Simulation summary

AgNbHf in P4/nmm was studied in MACE-MPA-0 (machine-learned potential), where its cell volume per atom equals 19.1 Å³/atom.
Within r2SCAN, CuRh$_2$Hf in P4/mmm is found to have a cell volume per atom of 14.5 Å³/atom.
MoPt2-type Pt$_2$W (external pressure of 4 GPa) was studied in EAM (force field), where its cell volume per atom equals 15.8 Å³/atom.
Within PBEsol, BiPt$_4$Sc$_4$Sb$_3$ in P$\bar{4}$3m is found to have a cell volume per atom of 21.3 Å³/atom.